First-principles data

crystal, symmetry, theory, remark, E_form [eV/atom], lab value
orthorhombic potassium sodium arsenide (KNa₂As), #59, r2SCAN+rVV10, -, -0.51, -
cubic La-Al compound La₃Al, #223, r2SCAN, -, -0.14, -
tetragonal sodium oxide (Na₂O), #136, r2SCAN, -, -1.29, Na2O (Fm-3m): formation enthalpy = -415.9 kJ/mol (298 K)
ReYSr₂O₆ double perovskite, -, r2SCAN, -, -2.90, -
tiemannite (HgSe), -, r2SCAN+D3(BJ), -, -0.27, "formation enthalpy = -43.3 kJ/mol, or -0.224 eV/atom"
tetragonal Ni-Pd-Cd-Zn compound Ni₂PdCd₂Zn, #123, r2SCAN, -, -0.20, -
monoclinic cesium magnesium silver phosphide (Cs₂MgAg₂P₂), #12, HSE06, -, -0.37, -
cubic barium zirconium titanium oxide (Ba₂ZrTiO₆), #225, PBE, -, -3.18, -
ScNbIr2Bi2, I-42d, r2SCAN+rVV10, -, -0.58, -
tetragonal tantalum tungsten boride (Ta₂WB₂), #127, r2SCAN, -, -0.73, -
monoclinic Sr₂BaGe₂N₂, #11, r2SCAN+rVV10, -, -0.82, -
tetragonal BeSeO₄, #82, r2SCAN, -, -1.43, "BeSeO4 (phase not stated): formation enthalpy = -884.6 kJ/mol (single crystal, 298.15 K, solution calorimetry)"
monoclinic indium aluminum selenide (InAl₃Se₆), #8, r2SCAN, -, -0.86, -
orthorhombic barium cadmium gallium oxide (BaCdGa₄O₈), #44, HSE06, -, -2.00, -
orthorhombic potassium lithium mercury chloride (KLiHgCl₄), #40, r2SCAN+rVV10, -, -1.61, -
CsCuThSe3, Cmcm, r2SCAN+rVV10, -, -1.56, -
Ag2PdSn, Pmn21, LDA, doubtful: it includes the strain energy of another functional's geometry, -0.21, -
tetragonal lanthanum palladium zinc germanide (LaPdZn₄Ge₂), #123, r2SCAN, -, -0.48, -
tetragonal rubidium niobium bromide (RbNbBr₆), #82, r2SCAN+rVV10, -, -1.27, -
orthorhombic YB₆C₂, #65, r2SCAN, -, -0.25, -
monoclinic TaKOCl₄, #12, r2SCAN, -, -2.13, -
orthorhombic cesium rubidium copper phosphide (CsRbCuP), #38, PBE, -, -0.28, -
LaMo4C4, I4/m, r2SCAN, -, -0.24, -
rhombohedral RhTe₆Br₃, #148, PBE, -, -0.29, -